- rhombohedral Hf<sub>3</sub>S (R-3c): HSE volume per atom 20.8 Å3/atom
- monoclinic Sr<sub>3</sub>Zn<sub>2</sub>As<sub>4</sub> (C2/m): r2SCAN+rVV10 elastic tensor component C<sub>44</sub> 40.8 GPa, elastic tensor component C<sub>55</sub> 35.8 GPa, elastic tensor component C<sub>66</sub> 29.3 GPa, elastic tensor component C<sub>15</sub> 3.8 GPa, elastic tensor component C<sub>25</sub> -0.9 GPa, elastic tensor component C<sub>35</sub> 6.8 GPa
- orthorhombic CaAg<sub>2</sub>SiSe<sub>4</sub> (I222): r2SCAN and r2SCAN+rVV10 ε<sub>s</sub> 15.2
- TiTaC2 (R3m): HSE (remark: without LO-TO splitting) highest-frequency Γ mode without LO–TO splitting 745 cm-1
- triclinic C<sub>12</sub>H<sub>11</sub>NO<sub>4</sub> (P-1): HSE theoretical E<sub>gap</sub> 3.92 eV
- orthorhombic LuFeB<sub>4</sub> (Pbam): r²SCAN enthalpy of formation -0.62 eV atom⁻¹
- trigonal Al<sub>38</sub>VN<sub>39</sub> (P31m): HSE theoretical E<sub>gap</sub> 2.44 eV
- Al5P4As (I-4): GGA-PBEsol lowest q = 0 optical phonon frequency ν<sub>opt</sub> (minus sign if imaginary) 133.7 cm-1, isotropic average of the lattice thermal conductivity tensor at 300 K 38.18 W/(m·K), phonon thermal conductivity perpendicular to the c-axis at 300 K 38.20 W/(m·K), c-axis lattice thermal conductivity at 300 K 38.12 W/(m·K), directionally averaged lattice thermal conductivity at 300 K without isotope scattering 38.18 W/(m·K), ⟨ε<sub>∞</sub>⟩ 8.565
- orthorhombic SrSn<sub>3</sub>Ti<sub>4</sub>O<sub>12</sub> (Amm2), under an applied pressure of 4 GPa: HSE theoretical E<sub>gap</sub> 2.09 eV
- cubic Co<sub>5</sub>FeS<sub>8</sub> (F-43m): r²SCAN enthalpy of formation -0.53 eV atom⁻¹
- trigonal Rb<sub>3</sub>ScNb<sub>2</sub>O<sub>8</sub> (P-3m1): r²SCAN E<sub>hull</sub> 18 meV/atom, cohesive energy per atom 5.80 eV atom⁻¹, mass per unit volume 4.14 g cm⁻³
- orthorhombic CsSmMnSe<sub>3</sub> (Cmcm): r2SCAN+rVV10 rigidity modulus 17.2 GPa, Young's modulus of elasticity 42.6 GPa, transverse contraction ratio 0.24, mass per unit volume 5.13 g cm⁻³, K 25.4 GPa, Ranganathan–Ostoja-Starzewski anisotropy index 1.3
- α-quartz SiO<sub>2</sub> (P3<sub>2</sub>21), complex formed by Mg on the Si site and a Cu interstitial defect: PBE0 (remark: Mg_Si–Cu_i can rearrange into a lower defect) E<sub>bind</sub> (isolated defects minus complex) for Mg<sub>Si</sub> (q = -2) + Cu<sub>i</sub> (q = +1) → (Mg<sub>Si</sub>–Cu<sub>i</sub>) (q = -1) 2.97 eV
- orthorhombic Sc<sub>2</sub>GaAl<sub>3</sub> (Pmm2): r²SCAN volume per atom 18.0 Å3/atom
- triclinic TlNpO<sub>3</sub>(TeO<sub>3</sub>) (P1): r²SCAN volume per atom 19.0 Å3/atom
- C8H6F3NO (P-1): r2SCAN+rVV10 minimum H–N interatomic distance 1.02 Å, minimum C–H interatomic distance 1.08 Å, minimum C–O interatomic distance 1.25 Å, minimum C–F interatomic distance 1.34 Å, shortest C–C bond length 1.38 Å
- monoclinic C<sub>5</sub>H<sub>10</sub>N<sub>2</sub>Te<sub>2</sub> (C2/c): r2SCANh theoretical lowest direct band-gap energy E<sub>dir</sub> 2.125 eV
- hexagonal Co2Ge (P63/mmc): r²SCAN logarithmic volume derivative of the magnetic moment 3.26, K 177 GPa
- monoclinic Y<sub>3</sub>Ni<sub>7</sub>Ge<sub>4</sub> (C2/m): r²SCAN hyperbolic bandwidth 0.00 eV, average imaginary part of the interband relative permittivity (800–2500 nm) 39
- film of cubic SrPd<sub>2</sub>(110) on cubic ZnSe(110): r2SCAN+rVV10 with HSE06 band edges (remark: this method failed a lab check: a barrier's change between two metals on one substrate) n-type Schottky barrier 1.28 eV, p-type Schottky barrier 1.07 eV
- monoclinic Hg<sub>2</sub>GeSiAs<sub>4</sub> (C2): PET-OMAD-S (machine-learned potential) volume per atom 24.5 Å3/atom
- Mg2SnO4 (P4122), holes: r2SCAN with spin–orbit coupling thermoelectric power at 900 K and a carrier density of 1e+18 cm⁻³ 859 uV/K, thermoelectric power at 900 K and a carrier density of 1e+19 cm⁻³ 661 uV/K, thermoelectric power at 900 K and a carrier density of 1e+20 cm⁻³ 463 uV/K, thermoelectric power at 900 K and a carrier density of 1e+21 cm⁻³ 269 uV/K
- hexagonal Yb<sub>2</sub>Co<sub>12</sub>P<sub>7</sub> (P-6): r²SCAN unscreened Drude plasma frequency ħω_p 1.36 eV, smallest principal Drude plasma energy ħω_p 1.03 eV, solar absorptivity of the opaque material 46 %, visible light transmittance of a 10 nm film 23 %, average imaginary part of the interband relative permittivity (800–2500 nm) 35
- triclinic Ag<sub>2</sub>Hg<sub>2</sub>P<sub>2</sub>Se<sub>3</sub>S<sub>5</sub> (P1): PBEsol+D3(BJ) (remark: doubtful: it includes the strain energy of another functional's geometry) E<sub>mix</sub> (ref. AgHgPS<sub>4</sub> and AgHgPSe<sub>4</sub>, both Pc) 0.150 meV/atom